Al6 As8 Ga1 In1 in P1, triclinic was studied in PBEsol, where its cell volume V equals 375.8 Å³, its number of formula units Z equals 1 and its volume per atom equals 23.49 Å³.